NaSi (space group C2/c), Sb on Si's site, site 8f at 0.06 0.2 0.69, in the growth that favours it most | r2SCAN with HSE06 band edges | defect formation energy of the +1 charge state for E_F at the valence band edge: 0.83 eV | defect formation energy of the 0 charge state for E_F at the valence band edge: 1.76 eV | defect formation energy of the -1 charge state for E_F at the valence band edge: 3.22 eV
Cu4 Ir1 Zr1 (space group F-43m) | r²SCAN | ΔE_f: -0.3 eV/atom
Fe1 Mg2 Nb1 O6 (space group R3) | HSE | calculated VBM–CBM gap: 3.9 eV
Rb2PI5 (space group I4mm) | GGA-PBEsol | ΔE_f: -1.0 eV/atom
tetragonal perovskite strontium hafnium oxide | r²SCAN (remark: has imaginary modes; without LO-TO splitting) | highest-frequency Γ mode without LO–TO splitting: 830 cm⁻¹
Al2 Mg1 N4 Si1 (space group I-42m), T = 600 K | r²SCAN | phononic part of the thermal conductivity for heat flow along the crystallographic a axis: 53 W/mK | b-axis lattice thermal conductivity: 53 W/mK | lattice thermal conductivity along the c axis: 49 W/mK
Cr2 Mn1 Mo6 W3 (space group Imm2) | optPBE-vdW | DOS near E_F (about ±0.4 eV): 0.802 states/eV per atom | alloy formation enthalpy from the F-43m parent compounds WMo2Cr and WMo2Mn: -4.461 meV/atom
Ba2 Mo1 O6 W1 (space group Fm-3m), 10 GPa | PBEsol+DMFT | maximum long-time d-shell magnetic moment in the paramagnetic phase: 1.146 Bohr magnetons | largest unscreened (instantaneous) d-shell local moment: 2.002 Bohr magnetons | quasiparticle mass enhancement: 2.252